Within rVV10, CaWO4 (I41/a) is found to have a unit cell volume of 318.0 Å³ and a number of formula units Z of 4.
Co2Cu3PdRu (Fmm2) was studied in MACE-MPA-0 (machine-learned potential), where its cell volume V (28 atoms) equals 351.0 Å³.
TiMnGa (I4mm) was studied in PBEsol, where its volume of the unit cell (Z = 2) equals 79.58 Å³ and its volume per atom equals 13.26 Å³.
Within PBEsol, In3Ti5 (Cmmm) is found to have a unit cell volume of 288.3 Å³ and a number of atoms in the cell of 16.
Mo2STe3 (Imm2) was studied in rev-vdW-DF2, where its volume of the conventional unit cell equals 569.4 Å³ and its number of formula units Z equals 4.
Within r2SCAN, Al4CdSSb4 (R3m) is found to have a volume of the unit cell (hexagonal axes) of 862.1 Å³ and a number of formula units Z of 3.
Within r2SCAN, normal spinel lithium tetrachlorozincate is found to have a unit cell volume (56 atoms) of 1098 Å³.
CaCuGe (P4/nmm) was studied in PBEsol, where its volume of the conventional unit cell equals 116.5 Å³, its number of formula units Z equals 2 and its volume per atom equals 19.42 Å³.
PbPtSe (Pca21) was studied in vdW-DF3-opt2, where its unit cell volume (Z = 4) equals 267.7 Å³.
AtCaHO (C2/m) was studied in HSE06, where its unit cell volume (Z = 4) equals 362.7 Å³.
Within SevenNet-l3i5 (machine-learned potential), RhInO4 (P21/c) is found to have a conventional cell volume of 142.7 Å³, a number of formula units Z of 2 and a volume per atom of 11.89 Å³.
NbP2Ta (Imm2) was studied in PBEsol, where its cell volume V equals 124.0 Å³, its number of formula units Z equals 2 and its volume per atom equals 15.50 Å³.
Al5CuNbTi (P4/mmm) was studied in BEEF-vdW, where its volume of the conventional unit cell equals 126.0 Å³ and its number of formula units Z equals 1.
tetragonal lanthanum dicarbide was studied in vdW-DF-cx, where its unit-cell volume (6 atoms) equals 99.42 Å³.
Within r2SCAN+rVV10, Al2MgS2Te2 (R-3m) is found to have a unit-cell volume (hexagonal axes) of 547.5 Å³, a number of formula units Z of 3 and a volume per atom of 26.07 Å³.
ruthenium (Ru) (Pm-3n) was studied in LDA, where its unit-cell volume (8 atoms) equals 108.2 Å³.